First-principles data

When double perovskite NaLa2TaO6 is calculated with derived from first-order quasi-harmonic phonons in HSE06 (with r2SCAN's k-mesh correction), the absolute deviation of the average CLTE at room temperature from 17 × 10⁻⁶/K, calculated with HSE06 is 5.61 ppm/K.